PET-OMat-S (machine-learned potential) run on trigonal GaCoSrO6 (P-31c) finished: cell volume = 239.8 Å³, number of formula units Z = 2
GFN1-xTB (tight binding) run on rock-salt silver monochloride finished: cell volume (8 atoms) = 173.7 Å³, volume per atom = 21.72 Å³
PET-OMAD-S (machine-learned potential) run on Lu3Ru2Al (P4/mmm) finished: cell volume (Z = 1) = 113.9 Å³
PBE+D3 run on Na3HI2 (P4/mmm) finished: cell volume = 191.6 Å³, number of formula units Z = 1
SevenNet-l3i5 (machine-learned potential) run on Ta3NbIr4 (I4/mmm) finished: cell volume = 258.9 Å³, number of atoms in the cell = 16
SOGGA11 run on orthorhombic PbTa3C (Cmcm) finished: cell volume (Z = 4) = 353.3 Å³
revTPSS run on tetragonal In2Sb4O8BrCl (I4/mmm) finished: cell volume = 491.0 Å³, number of formula units Z = 2
r2SCAN run on CaPt5 (P6/mmm) finished: cell volume = 108.8 Å³, number of atoms in the cell = 6